Calculated properties

- SbAsTe3 (Pnma), (102) surface: r2SCAN+rVV10 surface energy σ 0.25 J/m^2
- Sc2GeO5 (C2/c), (20-1) slab: DFT-r2SCAN surface energy σ 1.12 J/m^2
- AuCuCs2Br6 (I4/mmm), (100) slab, 3.8 Å thick film: DFT-HSE06 surface energy σ 0.09 J/m^2
- Fe6TcGe (Cmmm), (110) slab: DFT-r2SCAN surface energy σ 2.07 J/m^2
- Au3Cu2K (P6/mmm), (21-31) slab: r2SCAN+rVV10 surface energy σ 1.10 J/m^2
- CuPt-ordered InGaSb2 (R3m), (11-20) surface, 4.5 Å film: PET-OMAD-S (machine-learned potential) surface energy σ 0.40 J/m^2
- copper sulfate (Pnma), (110) slab, outermost layer O, subsurface 2 O: DFT-r2SCAN surface energy σ 0.49 J/m^2
- brannerite-type manganese metavanadate, (201) slab: r2SCAN+U surface energy σ 0.65 J/m^2
- Sn4InTe5 (R-3m), (10-14) slab: r2SCAN+rVV10 surface energy σ 0.39 J/m^2
- Ga4SnSb2S (I-42m), (110) surface: r2SCAN+rVV10 surface energy σ 0.65 J/m^2
- AlCo3Zr2 (P6_3/mmc), (10-11) slab: DFT-r2SCAN surface energy σ 2.18 J/m^2
- Fe2La2S5 (Cmc2_1), (061) slab: DFT-r2SCAN (remark: may be polar) surface energy σ 0.67 J/m^2